[SevenNet-0 (machine-learned potential)] LaInPb (I41md): volume of the conventional unit cell (12 atoms) = 385.5 Å³
[MACE-MPA-0 (a learned potential that was trained on PBE), at its own relaxed structure and not DFT's] HgCl2 (Pnma): volume of the conventional unit cell = 404.3 Å³, number of formula units Z = 4
[PBEsol] YScCu2O4 (P-3m1): volume of the conventional unit cell (8 atoms) = 110.6 Å³, volume per atom = 13.83 Å³
[SCAN+rVV10] tetragonal HfP₂Ru₂Zr (P-4m2): volume of the conventional unit cell = 103.8 Å³, number of formula units Z = 1
[HSE06] rhombohedral Hg: volume of the conventional unit cell (hexagonal axes, 3 atoms) = 83.12 Å³
[PBEsol] rhombohedral Cd₂MgSe₅Sn₂ (R3m): volume of the conventional unit cell (hexagonal axes, Z = 3) = 706.3 Å³, volume per atom = 23.54 Å³
[PBE] 4H hexagonal Ag: volume of the conventional unit cell = 71.36 Å³, number of atoms in the cell = 4
[PBEsol] LaPb3 (Pm-3m): volume of the conventional unit cell = 115.8 Å³, number of atoms in the cell = 4
[PET-MAD-S 1.6 (machine-learned potential)] orthorhombic AlMo₅Nb₆ (Immm): volume of the conventional unit cell (24 atoms) = 404.2 Å³, volume per atom = 16.84 Å³
[PET-OMat-S (machine-learned potential)] Ca2AuN (Cmcm): volume of the conventional unit cell (16 atoms) = 323.1 Å³
[HSE06] trigonal LaP₂Pd₂Sr (P-3m1): volume of the conventional unit cell (Z = 1) = 128.8 Å³, volume per atom = 21.47 Å³
[PET-OMat-S (machine-learned potential)] tetragonal LaSi₃Zn₄ (P4/mmm): volume of the conventional unit cell = 146.4 Å³, number of formula units Z = 1, volume per atom = 18.30 Å³
[PBE] hexagonal BiCd₂Cl (P-6m2): volume of the conventional unit cell (Z = 1) = 133.1 Å³
[rev-vdW-DF2] trigonal I₃Pb₂Pr₄ (P-3m1): volume of the conventional unit cell (Z = 1) = 328.9 Å³
[PET-OMat-S (machine-learned potential)] Ti2TlInSn2 (Pm): volume of the conventional unit cell = 129.7 Å³, number of formula units Z = 1
[HSE06] rhombohedral AuInO₂ (R-3m): volume of the conventional unit cell (hexagonal axes) = 176.9 Å³, number of formula units Z = 3